{"compound": "MgCuZnCdSe4", "space_group": "I-4", "system": "at 2 GPa", "method": "r2SCAN+D4", "theoretical E_g [eV]": 0.00}